Within PBE, NiPtCo (space group #156) (remark: another spin order may be lower) is found to have a net moment per formula unit of 2.75 μB.

Within optB86b-vdW, In₂Cu₃Ti (space group #123) (remark: another spin order may be lower) is found to have a total magnetic moment per formula unit of 0.70 μB.

Within r2SCAN, cotunnite-type BaH₂ is found to have a total magnetic moment of 0.00 μB per formula unit.

CuAsTe (space group #62) was studied in r2SCAN+rVV10, where its magnetic moment equals 0.00 μB per formula unit.

Within r2SCAN+rVV10, OsI₂F₂ (space group #65) is found to have a magnetic moment of 0.00 μB/formula unit.

CaCu5-type Cu₅Gd was studied in r2SCAN, where its net magnetic moment equals 7.46 μB per formula unit.

W₄LuNa₅O₁₆ (space group #12) was studied in LDA, where its net magnetic moment per formula unit equals 0.00 μB.

Ca2Mn3O8 (space group C2/m) was studied in PBE, where its magnetic moment per formula unit equals 9.00 μB.

OsTaSb (space group #216) was studied in rev-vdW-DF2, where its total spin moment per formula unit equals 0.00 μB.

Within r2SCAN+rVV10, SrGe2Se3 (space group Cm) is found to have a net moment of 0.00 μB per formula unit.

CoNiF₆ (space group #2) was studied in r2SCAN+U, where its net magnetic moment per formula unit equals 1.00 μB.

K₃Cs₃As₂ (space group #156) was studied in PBE, where its magnetic moment per formula unit equals 0.00 μB.